crystal & symmetry & theory & result \\
\hline
Ti$_{2}$MoGe$_{2}$ & P4/mbm, tetragonal & PBEsol & unit cell volume 152.3 Å³; number of formula units Z 2 \\
Nb$_{2}$PtAl$_{3}$ & P6$_{3}$/mmc, hexagonal & r²SCAN+rVV10 & cell volume V 186.8 Å³; number of formula units Z 2; volume per atom 15.57 Å³ \\
Cd$_{3}$Be$_{3}$S$_{5}$Te & P3m1, trigonal & PBEsol & cell volume 244.5 Å³; number of atoms in the cell 12; volume per atom 20.37 Å³ \\
Ru$_{2}$CuAl$_{6}$ & C2/c, monoclinic & MACE-MPA-0 (machine-learned potential) & unit cell volume 602.9 Å³; number of atoms in the cell 36; volume per atom 16.75 Å³ \\
TiNbCN & P4/mmm, tetragonal & MACE-MPA-0 (machine-learned potential) & cell volume 41.86 Å³; number of atoms in the cell 4; volume per atom 10.47 Å³ \\
D1a WNi$_{4}$ & - & CHGNet 0.3.0 (machine-learned potential) & cell volume (Z = 2) 116.8 Å³ \\
BaAgGaGe$_{2}$ & I$\bar{4}$m2, tetragonal & r²SCAN+SOC & unit cell volume (Z = 2) 228.9 Å³ \\
NaCuI$_{2}$ & P4/mmm, tetragonal & WC & volume of the conventional unit cell (Z = 1) 105.6 Å³ \\
Nb4Au & R-3m & r2SCAN & cell volume V (hexagonal axes) 268.8 Å³; number of formula units Z 3 \\
Y2Mo4O15 & P21/c & r2SCAN & unit cell volume 669.1 Å³; number of formula units Z 2 \\
CoPd$_{5}$ & Cmmm, orthorhombic & PBEsol & cell volume V 168.2 Å³; number of atoms in the cell 12; volume per atom 14.02 Å³ \\
RhSiS & P2$_{1}$/c, monoclinic & PET-MAD-S 1.6 (machine-learned potential) & unit cell volume 187.6 Å³; number of formula units Z 4 \\
FeCN2 & R-3m & r²SCAN+rVV10 & unit-cell volume (hexagonal axes) 121.2 Å³; number of formula units Z 3 \\
disilicon hexabromide & R$\bar{3}$, rhombohedral & r²SCAN+D3(BJ) & unit-cell volume (hexagonal axes) 807.1 Å³; number of atoms in the cell 24 \\
VCo$_{2}$NiSi$_{5}$ & Imm2, orthorhombic & r2SCAN & conventional cell volume (Z = 2) 231.1 Å³ \\
Pb$_{2}$Zn$_{3}$STe$_{4}$ & R3m, rhombohedral & LDA & cell volume V (hexagonal axes) 917.0 Å³; number of formula units Z 3 \\
molybdenum mononitride & P$\bar{6}$2m, hexagonal & PBE & volume of the conventional unit cell (6 atoms) 65.22 Å³; volume per atom 10.87 Å³ \\
NiAuO2(NO3) & P-1 & r²SCAN+rVV10 & unit cell volume 762.2 Å³; number of atoms in the cell 64 \\
silver iron oxide & R$\bar{3}$m, rhombohedral & PET-OMat-S (machine-learned potential) & cell volume V (hexagonal axes, 12 atoms) 141.9 Å³ \\
perovskite gadolinium manganite & - & vdW-DF3-opt2 & conventional cell volume 227.2 Å³; number of formula units Z 4 \\
SnIn$_{4}$Te$_{7}$ & P$\bar{3}$m1, trigonal & r²SCAN+rVV10 & unit cell volume (12 atoms) 378.1 Å³ \\
BaLa$_{2}$Hg$_{4}$ & Immm, orthorhombic & HSE06 & cell volume V (14 atoms) 436.8 Å³; volume per atom 31.20 Å³ \\
Sc4CS3 & C2/c & r2SCAN & unit cell volume (Z = 4) 529.3 Å³ \\
Bi$_{6}$Po$_{2}$Te$_{4}$Se$_{3}$ & C2/m, monoclinic & rev-vdW-DF2 & cell volume V 999.6 Å³; number of formula units Z 2 \\
WAlN$_{2}$ & P3m1, trigonal & SevenNet-0 (machine-learned potential) & volume of the unit cell 46.54 Å³; number of atoms in the cell 4 \\
CsAgPb2Cl7 & I-4m2 & r²SCAN+rVV10 & unit cell volume (22 atoms) 654.3 Å³ \\
H$_{2}$HgSiO$_{4}$ & Pmc2$_{1}$, orthorhombic & MACE-MPA-0 (machine-learned potential) & unit cell volume (16 atoms) 151.5 Å³; volume per atom 9.471 Å³ \\
Ru$_{4}$Al & I4/m, tetragonal & r2SCAN & unit cell volume (10 atoms) 136.9 Å³ \\
Zr3NbN4 & R-3m & r2SCAN & volume of the conventional unit cell (hexagonal axes, 24 atoms) 280.8 Å³ \\
InGaN$_{2}$ & Pmn2$_{1}$, orthorhombic & GFN1-xTB (tight binding) & unit-cell volume 119.2 Å³; number of formula units Z 2 \\
Li$_{2}$SrGeS$_{4}$ & I$\bar{4}$2m, tetragonal & rev-vdW-DF2 & cell volume V (16 atoms) 333.1 Å³; volume per atom 20.82 Å³ \\
B1 cadmium monosulfide & - & PBE & volume of the unit cell 166.4 Å³; number of atoms in the cell 8 \\